Simulation summary

We ran r²SCAN with the coupling to phonons on hexagonal ScC (P-62m, no. 189) and found that its r2SCAN Sommerfeld coefficient is 1.54 mJ/(mol K²). Experiment gives ScC (Fm-3m) a Sommerfeld coefficient of 6 mJ/(mol K²) (low-temperature specific heat).